According to GGA-PBEsol, Cs2SnTe4 (space group Pnma) has a magnetic moment of 0.00 μB per formula unit.
At the r2SCAN+rVV10 level, Ti2W (space group P-3m1) shows a total spin moment per formula unit of 0.00 μB.